When Pd2Ni4ZnCd5 [I4/mmm] (at 1.5 GPa) is calculated with PET-OMAD-S (machine-learned potential), the min. optical phonon freq. at Γ (imag. as negative) is 75.64 1/cm.
When TiTaC [#160] is calculated with HSE06, the min. optical phonon freq. at Γ (imag. as negative) is 200.1 1/cm.
We ran PET-OMAD-S (machine-learned potential) on Nb₆WPt [#139] and found that its min. optical phonon freq. at Γ (imag. as negative) is 93.55 1/cm.
When K4NiSb2S8 [P-1] (on the lattice of K4NiP2S8) is calculated with r2SCAN, the min. optical phonon freq. at Γ (imag. as negative) is 41.33 1/cm.
We ran PET-OMat-S (machine-learned potential) on In4PAs2Sb [R3m] and found that its min. optical phonon freq. at Γ (imag. as negative) is 28.84 1/cm, its average lattice thermal conductivity at 300 K is 7.456 W/(m·K), its κL perpendicular to c at 300 K is 8.270 W/(m·K), its lattice thermal conductivity κL along c at 300 K is 5.829 W/(m·K) and its isotopically pure lattice thermal conductivity κ_pure at 300 K, averaged over x, y and z is 7.472 W/(m·K).
We ran r2SCAN on LaZnSn₂ [#129] (with the lattice vectors of YZnSn₂) and found that its min. optical phonon freq. at Γ (imag. as negative) is 63.62 1/cm.
When Hf₄Mo [#166] is calculated with PBEsol, the min. optical phonon freq. at Γ (imag. as negative) is 75.04 1/cm.
We ran r2SCAN on Li2Ga2SSe3 [C2] and found that its min. optical phonon freq. at Γ (imag. as negative) is 82.13 1/cm, its ⟨ε∞⟩ is 5.154 and its mean long-wavelength refractive index is 2.270.